tetragonal Ti₂OsPtSb₂ (I-42d, #122) was studied in DFT-r2SCAN, where its cell volume equals 469.2 Å³ and its number of formula units Z equals 4.

Within RPBE, cubic CsPbBr3 (Pm-3m) is found to have a cell volume of 231.9 Å³ and a number of formula units Z of 1.

tetragonal Ba₃SrZr₂Sn₂O₁₂ (I4mm, #107) was studied in MACE-MPA-0 (machine-learned potential), where its cell volume (40 atoms) equals 595.0 Å³.

triclinic KB₃S₅ (P1, #1) was studied in DFT-r2SCAN, where its cell volume (9 atoms) equals 187.8 Å³ and its volume per atom equals 20.86 Å³.

inverse perovskite Sc₃InC was studied in PBEsol+SOC, where its cell volume (Z = 1) equals 91.46 Å³ and its volume per atom equals 18.29 Å³.

Within DFT-r2SCAN, Ho5BTe4 (I4) is found to have a cell volume of 539.8 Å³ and a number of formula units Z of 2.

Within DFT-PBEsol, trigonal Li₁₄Cu₂O₉ (P-3, #147) is found to have a cell volume (Z = 1) of 223.2 Å³.

AgCuIn2 (Pmm2) was studied in DFT-PBEsol, where its cell volume equals 74.75 Å³ and its number of atoms in the cell equals 4.

Within r2SCAN+U, rhombohedral SrUCl₆ (R-3, #148) is found to have a cell volume (hexagonal axes, 24 atoms) of 763.0 Å³.

Within B3LYP, Ir2WO6 (P42/mnm) is found to have a cell volume of 202.1 Å³ and a number of atoms in the cell of 18.

Within DFT-r2SCAN, tetragonal La₂ScRh₄Ga₃ (P-4m2, #115) is found to have a cell volume (Z = 1) of 194.5 Å³.

RhBO3 (P63/m) was studied in DFT-r2SCAN, where its cell volume (10 atoms) equals 102.7 Å³.

Within DFT-r2SCAN, hexagonal Nb₁₆InPbSi₆C₈ (P-6, #174) is found to have a cell volume (96 atoms) of 1391 Å³.

Within DFT-HSE06, orthorhombic LaYZnGa (Imm2, #44) is found to have a cell volume (8 atoms) of 200.2 Å³.

GaN (P-6m2) was studied in r2SCAN+D4, where its cell volume (2 atoms) equals 19.56 Å³ and its volume per atom equals 9.782 Å³.

tetragonal MnCoAl₂ (I4/mmm, #139) was studied in DFT-r2SCAN, where its cell volume equals 100.2 Å³ and its number of atoms in the cell equals 8.

Within DFT-r2SCAN, orthorhombic Li₂Al₂SiO₆ (C222, #21) is found to have a cell volume (22 atoms) of 274.1 Å³.

trigonal Cd₅HgS₄Se₂ (P3m1, #156) was studied in SCAN+rVV10, where its cell volume (Z = 1) equals 314.0 Å³.

cubic Cs₂CaCdCl₆ (Fm-3m, #225) was studied in r2SCAN+rVV10, where its cell volume (Z = 4) equals 1185 Å³.

Within DFT-r2SCAN, trigonal Ba₂H₂Te (P-3m1, #164) is found to have a cell volume of 152.6 Å³ and a number of formula units Z of 1.

Within DFT-PBEsol, tetragonal Ir₃NiSi₂ (P-4m2, #115) is found to have a cell volume (6 atoms) of 84.35 Å³.

gamma-tritin tetranitride was studied in r2SCAN0, where its cell volume equals 717.4 Å³ and its number of formula units Z equals 8.

Within r2SCAN+rVV10+SOC, trigonal InGa₃Se₄ (P3m1, #156) is found to have a cell volume of 205.2 Å³ and a number of atoms in the cell of 8.

tetragonal NaInF₂Cl₂ (P4/mmm, #123) was studied in DFT-PBEsol, where its cell volume equals 137.3 Å³ and its number of formula units Z equals 1.